At the DFT (r2SCAN) level, Ca$_{2}$F$_{7}$Sr (Cm, no. 8) shows a Curie temperature of 2.3 K, a T$_{MFA}$ of 5.3 K, a Weiss temperature of 5.3 K and a width of the magnon spectrum of 5.5 meV. According to DFT (r2SCAN), SnO$_{2}$ (tin(IV) oxide) (Pbcn, no. 60) has an E_above_hull of 11 meV/atom, an atomisation energy per atom of 4.84 eV per atom, a ρ of 6.95 g/cm³ and an E$_{form}$ (SOC) of -1.850 eV per atom. In experiments on SnO2 (P42/mnm), the cohesive energy is 4.76 eV per atom (heats of formation) and the formation enthalpy is -577.6 kJ/mol, or -1.995 eV/atom (298 K). In experiments on SnO2 (tetragonal, P42/mnm), the density is 7 g/cm³. According to DFT (r2SCAN), TaO$_{2}$ (tantalum(IV) oxide) (I4$_{1}$/a, no. 88) has an rms thermal displacement of Ta atoms parallel to c at 298 K of 0.053 angstrom, a u$_{rms}$ of Ta perpendicular to c at 298 K of 0.055 angstrom, an rms thermal displacement of O atoms parallel to c at 298 K of 0.072 angstrom and a u$_{rms}$ of O perpendicular to c at 298 K of 0.078 angstrom. According to DFT (r2SCAN), Gd$_{5}$O$_{12}$Y$_{3}$ (I2$_{1}$2$_{1}$2$_{1}$, no. 24) has a u$_{rms}$(Gd) along a at 298 K of 0.063 angstrom, a square root of the b-axis mean-square displacement of Gd at 298 K of 0.063 angstrom, an rms thermal displacement of Gd atoms parallel to c at 298 K of 0.063 angstrom, a u$_{rms}$(Y) along a at 298 K of 0.065 angstrom, a square root of the b-axis mean-square displacement of Y at 298 K of 0.065 angstrom and an rms thermal displacement of Y atoms parallel to c at 298 K of 0.065 angstrom. According to r2SCAN+rVV10, ordered YTe$_{0.2}$Se$_{0.8}$ (C2/m, no. 12) has an elastic modulus c$_{11}$ of 109 GPa, an elastic modulus c$_{12}$ of 82.3 GPa, an elastic modulus c$_{13}$ of 54.4 GPa, an elastic modulus c$_{22}$ of 125 GPa, an elastic modulus c$_{23}$ of 35.9 GPa and an elastic modulus c$_{33}$ of 155 GPa. According to DFT (r2SCAN), PtScSn (P6$_{3}$mc, no. 186) has a lattice parameter a of 4.488 angstrom, a unit-cell parameter c of 6.933 angstrom, a ρ of 9.853 g/cm³, a nearest-neighbor distance averaged over all atoms of 2.738 angstrom and a minimum nearest-neighbour distance of 2.682 angstrom. According to DFT (r2SCAN), BeS$_{2}$Zn (Cm, no. 8) (at 600 K) has a phonon frequency below which 50% of the heat is carried of 57 cm⁻¹ and a phonon frequency below which 90% of the heat is carried of 152 cm⁻¹. At the DFT (r2SCAN) level, B$_{7}$NiY$_{3}$ (Cmcm, no. 63) shows a real part of the dielectric constant at a wavelength of 633 nm of 6.9 and an ε″(633 nm) of 13.